formula, symmetry, system, method, result
Rb2CoBr5, Pmmm, -, r2SCAN+U+rVV10, nearest neighbours (Co–Br) 2.49 Å; nearest neighbours (Rb–Br) 3.53 Å
KPbPu2Cl8, "P2/m, No. 10", -, r2SCAN+U, "band centre from the Fermi level (filled shells, Pu 6d) -5.54 eV; electrons per atom (filled shells, Pu 5f) 5.6; band centre from the Fermi level (filled shells, Pu 5f) -1.45 eV; electrons per atom (filled shells, Cl 3p) 5.4; band centre from the Fermi level (filled shells, Cl 3p) -5.09 eV"
AgAs2Br, "P3m1, No. 156", -, r2SCAN+rVV10, volume 24.4 Å³ per atom
GeBr2F10, "P2_1/c, No. 14", "(011) surface, F (out of 3 F) termination above F, Br, F, F, 2 F (out of 3 F) and BrF", r2SCAN+rVV10, outer atoms move out from slab middle (F) -0.03 Å